First-principles data

formula, space group, system, functional, remark, result, measured
Cu5Al (10-10) surface, No. 189, 15.3 Å slab, rVV10, doubtful: it includes the strain energy of another functional's geometry, E_surf 1.7 J/m^2, -
Y2O2(SO4), C2/c, at 300 K, r2SCAN meta-GGA, -, frequency at which the normalised accumulated lattice thermal conductivity for 100 nm crystallites reaches 50% 104 1/cm; frequency at which the normalised accumulated lattice thermal conductivity for 100 nm crystallites reaches 90% 424 1/cm, -
AgMgAsO4, No. 82, "Mg-on-As antisite defect, μ_i fixed by the host's decomposition phases", r²SCAN with HSE06 band edges, further charges may be stable, "defect formation energy ΔH_D,q (q = 0, E_F = E_V) 6.21 eV; defect formation energy ΔH_D,q (q = -1, E_F = E_V) 7.98 eV; defect formation energy ΔH_D,q (q = -2, E_F = E_V) 10.96 eV; defect formation energy ΔH_D,q (q = -3, E_F = E_V) 15.17 eV", -
Cs2CaH4, I4/mmm, -, r2SCAN meta-GGA, -, ε_s 8, -
Ag3InTiTe4, No. 215, -, r²SCAN + spin-orbit coupling, -, spin-orbit split-off energy 0.22 eV; valence-band spin splitting 2 meV; spin splitting of the conduction band 49 meV; spin-splitting parameter α of the conduction band 0.26 eV Å, -
Nb2C, No. 58, -, mBEEF, -, electronic DOS in a window of about ±0.2 eV centered on the Fermi energy 0.417 states/eV per atom, -
Fe2CoMn3, No. 10, under 4 GPa, PBEsol+DMFT, -, largest persistent d-electron local moment in the paramagnet 0.804 μ_B; largest instantaneous d-electron local moment 2.176 μ_B; quasiparticle mass enhancement 1/Z 1.800, -
Au3SnP7, P21/m, -, HSE06 hybrid DFT, -, computed bandgap energy 0.5 eV, -
Ta6O13(TeO3)2, No. 176, "Tm-for-Te substitution, defect formation energy minimized over growth conditions", r²SCAN+rVV10 with HSE06 band edges, -, "defect formation energy ΔH_D,q (q = +3, E_F = E_V) -3.52 eV; defect formation energy ΔH_D,q (q = +2, E_F = E_V) -1.73 eV; defect formation energy ΔH_D,q (q = +1, E_F = E_V) -1.08 eV; defect formation energy ΔH_D,q (q = 0, E_F = E_V) 1.84 eV; defect formation energy ΔH_D,q (q = -1, E_F = E_V) 3.04 eV", -
RuPt, No. 123, -, DFT (PBEsol), -, electronic DOS in a window of about ±0.2 eV centered on the Fermi energy 1.357 states/eV per atom; Fermi-surface average of v_F 4.976 10⁵ m/s, -
NiClF3, No. 1, -, r²SCAN+U+rVV10 shifted to the HSE06 gap, -, computed energy difference ΔE (absorption onset minus band gap) 0.04 eV; lowest photon energy with direct absorption coefficient α_dir ≥ 10 μm⁻¹ 1.07 eV; theoretical maximum power conversion efficiency of a 0.5 μm thick solar cell from direct absorption 30.5 %, -
Ba3LaIrO6, No. 167, -, r²SCAN + spin-orbit coupling, -, valence-band spin splitting 0.00 meV; linear-in-k valence-band spin-splitting parameter 0.00 eV Å; spin splitting of the conduction band 0.00 meV; spin-splitting parameter α of the conduction band 0.00 eV Å, -
BiSiTe3, No. 148, -, HSE06 + spin-orbit coupling, -, smallest principal electron effective mass 0.10 m0; m_e* (heaviest direction) 0.68 m0; m*_DOS (electrons) 0.16 m0; N_c at room temperature 1.6e+18 cm⁻³; effective hole mass 0.36 m0; smallest eigenvalue of the hole effective mass tensor 0.31 m0, -
NiPSiO, Pmc21, -, DFT (PBEsol), -, electronic DOS in a window of about ±0.2 eV centered on the Fermi energy 0.329 states/eV per atom, -
Cs2Cu2CdBr6, No. 12, -, r²SCAN+rVV10, -, modulus of the copper nuclear quadrupole coupling e²Qq/h 54.5 MHz; position of the highest-frequency peak in the copper NQR spectrum 27.2 MHz; electric field gradient V_zz at Cd 2.46 ×10²¹ V/m²; asymmetry parameter η of the Cd EFG tensor 0.16, -
ScZrN, P-6m2, -, r2SCAN meta-GGA, -, energy width of the hyperbolic regime 0.00 eV; CIELAB chroma 6; lightness L* 77; a* 0.00; CIE b* 6; smallest principal value of ħω_p 1.35 eV, -
Li2HgMnCl6, R3, -, r²SCAN+U, -, hole eff. mass (ab plane) 2.9 m0; hole mass parallel to the c-axis 1.9 m0, -
Al2GeS, No. 122, vacancy on the S sublattice, "the study of a defect (r²SCAN, against HSE06's band edges)", -, "defect formation energy (DFE) with E_F at the center of the band gap, under defect-favoring growth conditions 2.11 eV", -
KS2O3, No. 9, "N-for-O substitution, site at 0.12 0.06 0.44, multiplicity 4, Wyckoff letter a", r²SCAN with HSE06 band edges, -, no. of unpaired electrons for defect charge +1 0.00; no. of unpaired electrons for defect charge 0 1; no. of unpaired electrons for defect charge -1 0.00, -
KGaAsH, P3m1, -, DFT (PBEsol), doubtful, average ε_∞ 8.365; polarization-averaged long-wavelength refractive index 2.892, -
CuGa3As2Se2, No. 115, conduction-band electrons, HSE06 + spin-orbit coupling, -, Seebeck coefficient at 600 K and a carrier concentration of 1e+18 cm⁻³ -278 uV/K; Seebeck coefficient at 600 K and a carrier concentration of 1e+19 cm⁻³ -121 uV/K; Seebeck coefficient at 600 K and a carrier concentration of 1e+20 cm⁻³ -84 uV/K, -
ZnInMoO4, No. 74, T = 600 K, r²SCAN+U, -, median phonon MFP for thermal transport 76 nm; median phonon group velocity (heat-carrying modes) 2.9 km s⁻¹; median τ_ph (heat carriers) 22 ps, -
Pt3Cu2Al10, C2/m, "neutral Pt-on-Al antisite (site 1 of 5), 45-atom cell, from the pure elements", DFT (PBEsol), -, ΔE_f 1.0 eV, -
TlAuH2F8, No. 2, -, r²SCAN+rVV10, -, E_above_hull 56 meV/atom; atomisation energy per atom 3.08 eV/atom; mass density 6.85 g/cm3; formation enthalpy with spin-orbit coupling -1.582 eV/atom, -
MgCl2 (0001) [P-3m1] contacted by MgAg (110) [Pm-3m], -, -, r²SCAN+rVV10 with HSE06 band edges, this method failed a lab check: a barrier's change between two metals on one substrate, n-type Schottky barrier 1.70 eV; p-type Schottky barrier 5.30 eV, -
Ta5Nb2Pt, No. 12, -, r2SCAN meta-GGA, -, average QTAIM atomic volume of Ta 17.3 Å3; average QTAIM atomic volume of Nb 16.1 Å3; average QTAIM atomic volume of Pt 21.8 Å3, -
SrAlGaB2O7, No. 146, (0001) plane strained biaxially by +1.5%, r2SCAN meta-GGA, -, elastic strain energy 3.661 meV/atom; average in-plane stress (σ_xx + σ_yy)/2 (tensile > 0) 2.737 GPa, -
ordered Sr2In0.5Ga0.5, No. 2, -, r2SCAN meta-GGA, -, nearest-neighbour spacing d(Ga–Ga) 2.56 Å; d_NN(Sr–Ga) 3.33 Å; d_NN(Sr–In) 3.45 Å, -
In3AlP3Sb, Pmm2, +2% biaxial strain in the (100) plane, r2SCAN meta-GGA, -, elastic strain energy 8.442 meV/atom; average in-plane stress (σ_xx + σ_yy)/2 (tensile > 0) 2.507 GPa, -
Li2CaHgCl6, R3, -, r2SCAN meta-GGA, -, m_e* 1.10 m0, -
scheelite LuVO4, -, -, HSEsol, -, computed largest spacing between adjacent energy levels near the Fermi level 4.109 eV; computed HOMO-LUMO gap 4.109 eV, LuVO4 (I41/amd): band gap 3.8 eV (single crystal)
Ba3Fe2RhO9, No. 186, -, r²SCAN + spin-orbit coupling, -, spin-only saturation magnetization μ₀M_s 0.17 T, -